formula, space group, theory, result
Ti3AuN, "Pm-3m, #221", r2SCAN meta-GGA, cell volume 69.75 Å³; number of atoms in the cell 5
GdAg2, "I4/mmm, #139", DFT (PBEsol), cell volume 125.9 Å³; number of formula units Z 2
ordered Cs0.5K0.5OsF6, "R-3m, #166", mBEEF, cell volume (hexagonal axes) 813.3 Å³; number of atoms in the cell 48
Te3SeO8, "P-1, #2", r2SCAN+D4, cell volume 353.0 Å³; number of formula units Z 2; volume per atom 14.71 Å³